First-principles data

compound	symmetry	method	remark	result
Zn₂PtCr	#225	DFT (r2SCAN)	-	conventional cell volume (Z = 4) 226.2 Å³
Sr2ThAg2S5	C2/m	rev-vdW-DF2	-	unit cell volume (Z = 2) 477.4 Å³; volume per atom 23.87 Å³
MnCsBr₃	#194	DFT (r2SCAN)	not the ground state	volume of the conventional unit cell (Z = 2) 333.7 Å³
dhcp Pd	#194	WC	-	unit cell volume (4 atoms) 58.91 Å³